InP (indium(III) phosphide) was studied in vdW-DF-cx, where its cell volume V equals 205.0 Å³ and its number of formula units Z equals 4.